Calculated properties

Calculations on tetragonal sodium silver oxide NaAgO (#139) (temperature: 300) with Boltzmann equation in PET-MAD, on a structure that the potential relaxed and DFT didn't yield a wave-like tunneling fraction of κL at 300 K from the Boltzmann transport equation with a machine learning potential of 4 %, a four-phonon scattering rate normalized to the total rate for heat-carrying phonons at 300 K (BTE with MLP force constants) of 11 % and a Λ at κ_cum/κL = 0.5 (MLP-based phonon BTE, 300 K) of 37.6 nm.
With Boltzmann equation in PET-MAD, on a structure that the potential relaxed and DFT didn't, we obtain for Ba2Pt3O8 (R-3m) (temperature: 300) a wave-like tunneling fraction of κL at 300 K from the Boltzmann transport equation with a machine learning potential of 3 %, a four-phonon scattering rate normalized to the total rate for heat-carrying phonons at 300 K (BTE with MLP force constants) of 5 % and a Λ at κ_cum/κL = 0.5 (MLP-based phonon BTE, 300 K) of 39.7 nm.
Calculations on monoclinic calcium rhodium tin oxide CaRh2SnO6 (#12) (temperature: 300) with Boltzmann equation in PET-MAD, on a structure that the potential relaxed and DFT didn't yield a wave-like tunneling fraction of κL at 300 K from the Boltzmann transport equation with a machine learning potential of 2 %, a four-phonon scattering rate normalized to the total rate for heat-carrying phonons at 300 K (BTE with MLP force constants) of 5 % and a Λ at κ_cum/κL = 0.5 (MLP-based phonon BTE, 300 K) of 52.5 nm.
With Boltzmann equation in PET-MAD, on a structure that the potential relaxed and DFT didn't, we obtain for tetragonal PdB2S4 (#87) (temperature: 300) a wave-like tunneling fraction of κL at 300 K from the Boltzmann transport equation with a machine learning potential of 0.0 %, a four-phonon scattering rate normalized to the total rate for heat-carrying phonons at 300 K (BTE with MLP force constants) of 3 % and a Λ at κ_cum/κL = 0.5 (MLP-based phonon BTE, 300 K) of 125.9 nm.
With Boltzmann equation in PET-MAD, on a structure that the potential relaxed and DFT didn't, we obtain for trigonal zinc hafnium nitride ZnHfN2 (#156) (temperature: 300) a wave-like tunneling fraction of κL at 300 K from the Boltzmann transport equation with a machine learning potential of 2 %, a four-phonon scattering rate normalized to the total rate for heat-carrying phonons at 300 K (BTE with MLP force constants) of 7 % and a Λ at κ_cum/κL = 0.5 (MLP-based phonon BTE, 300 K) of 51.2 nm.
Calculations on orthorhombic lithium magnesium germanate (#31) (temperature: 300) with Boltzmann equation in PET-MAD, on a structure that the potential relaxed and DFT didn't yield a wave-like tunneling fraction of κL at 300 K from the Boltzmann transport equation with a machine learning potential of 2 %, a four-phonon scattering rate normalized to the total rate for heat-carrying phonons at 300 K (BTE with MLP force constants) of 4 % and a Λ at κ_cum/κL = 0.5 (MLP-based phonon BTE, 300 K) of 53.1 nm.
With Boltzmann equation in PET-MAD, on a structure that the potential relaxed and DFT didn't, we obtain for orthorhombic zinc rhodium iridium oxide ZnRhIrO4 (#74) (temperature: 300) a wave-like tunneling fraction of κL at 300 K from the Boltzmann transport equation with a machine learning potential of 1 %, a four-phonon scattering rate normalized to the total rate for heat-carrying phonons at 300 K (BTE with MLP force constants) of 7 % and a Λ at κ_cum/κL = 0.5 (MLP-based phonon BTE, 300 K) of 113.8 nm.
Calculations on delafossite LaCuO2 (R-3m) (temperature: 300) with Boltzmann equation in PET-MAD, on a structure that the potential relaxed and DFT didn't yield a wave-like tunneling fraction of κL at 300 K from the Boltzmann transport equation with a machine learning potential of 1 %, a four-phonon scattering rate normalized to the total rate for heat-carrying phonons at 300 K (BTE with MLP force constants) of 21 % and a Λ at κ_cum/κL = 0.5 (MLP-based phonon BTE, 300 K) of 160.2 nm.
Calculations on rhombohedral potassium thulium sulfide KTmS2 (#166) (temperature: 300) with Boltzmann equation in PET-OMat, on a structure that the potential relaxed and DFT didn't yield a wave-like tunneling fraction of κL at 300 K from the Boltzmann transport equation with a machine learning potential of 2 %, a four-phonon scattering rate normalized to the total rate for heat-carrying phonons at 300 K (BTE with MLP force constants) of 8 % and a Λ at κ_cum/κL = 0.5 (MLP-based phonon BTE, 300 K) of 21.5 nm.
With Boltzmann equation in PET-MAD, on a structure that the potential relaxed and DFT didn't, we obtain for monoclinic NbS2I2 (#12) (temperature: 300) a wave-like tunneling fraction of κL at 300 K from the Boltzmann transport equation with a machine learning potential of 3 %, a four-phonon scattering rate normalized to the total rate for heat-carrying phonons at 300 K (BTE with MLP force constants) of 8 % and a Λ at κ_cum/κL = 0.5 (MLP-based phonon BTE, 300 K) of 35.3 nm.